DFT results

Lu₂V₂Si₃O₁₂ [I4₁/acd] / r²SCAN+U+rVV10 / average volume per atom: 11.0 Å3/atom